First-principles data

compound  space group  system  functional  remark  result
Pnma SrCO3 (101) on P-1 HfZrO4 (001) [baddeleyite (001)]  -  -  r2SCAN+rVV10 with HSE06 band edges  -  valence band offset ΔE_v (positive if lower in HfZrO4) -0.818 eV; conduction band offset ΔE_c (positive if lower in HfZrO4) 0.216 eV
a-Si0.7Al0.3O1.85/1L MoTe2 stack  -  -  r2SCAN  a learned potential made the glass; this method failed its lab check  gate insulator density ρ_ins 2.286 g cm⁻³; optical permittivity of the dielectric 2.199
orthorhombic SrSc2S4  Pnma, #62  interstitial Sc  r2SCAN with HSE06 band edges  further charges may be stable  number of unpaired spins in charge state +3 0.00; number of unpaired spins in charge state +2 1; number of unpaired spins in charge state +1 2
Mg3PbH2  Cmcm  -  PBEsol  -  atomic volume 16 Å³ per atom
orthorhombic Mg2CdS2Se  Cmc2_1, #36  -  PBEsol  without LO-TO splitting  top zone-centre optical mode 342 1/cm
tetragonal PdAu2O4  P4/ncc, #130  at 300 K  r2SCAN  metallic, and in good metals electrons carry most of the heat; the lattice part leaves out scattering by electrons, so may be too high  lattice thermal conductivity along the a axis 12 W m⁻¹ K⁻¹; κ_ph ∥ b 12 W m⁻¹ K⁻¹; phonon thermal conductivity parallel to c 23 W m⁻¹ K⁻¹
trigonal KTlReF6  P-31c, #163  -  r2SCAN + spin-orbit coupling  -  magnetic anisotropy constant K 8.32 MJ/m³; magnetocrystalline energy 8.8 meV per magnetic atom; anisotropy field 100 T; dimensionless magnetic hardness (κ) 15.67; theoretical maximum energy product 8 kJ/m³; net spin magnetization 0.21 T
orthorhombic Ca2Co2AlC  Immm, #71  -  r2SCAN  -  mean Ca Bader volume 14.3 Å³; mean Co Bader volume 24.1 Å³; mean Al Bader volume 15.0 Å³; mean C Bader volume 16.3 Å³
cubic GdV2Al20  Fd-3m, #227  -  r2SCAN  -  maximum sphere-projected spin moment 7.06 Bohr magnetons
Y12Ni6Ag  Im-3  -  r2SCAN  -  average Y Bader charge 1.22 e; average Ni Bader charge -1.85 e; average Ag Bader charge -2.21 e
tetragonal Pt2CuAg5  I4/mmm, #139  -  r2SCAN  -  heat of formation 0.0 eV/atom
alpha-tetraphosphorus tetrasulfide  C2/c, #15  -  r2SCAN+rVV10  -  electron density-of-states effective mass 4.0 m_0; effective density of states for electrons at T = 300 K 2e+20 cm^-3; splitting between the lowest and second-lowest conduction bands 0.00 eV; hole effective mass 1.3 m_0; valence-band density-of-states effective mass 1.6 m_0; N_V (300 K) 5.1e+19 cm^-3
tetragonal RbKPdH2  I4mm, #107  -  PBEsol  -  softest optical mode frequency at q = 0 (negative if unstable) 58.86 1/cm
orthorhombic KLiZnP2O7  Pmc2_1, #26  -  HSE06  -  calculated bandgap energy 6.3 eV
aluminium nitride  -  Si on the Al site neighboring O on the N site  HSE06  -  metastable (2+/+) CTL above the VBM 4.01 eV; metastable (2+/+) CTL below the CBM 1.59 eV; metastable (+/0) CTL above the VBM 3.63 eV; metastable (+/0) CTL below the CBM 1.97 eV
hexagonal Na2LiAs  P6_3/mmc, #194  -  r2SCAN  -  average Na Bader charge 0.78 e; average Li Bader charge 0.86 e; average As Bader charge -2.42 e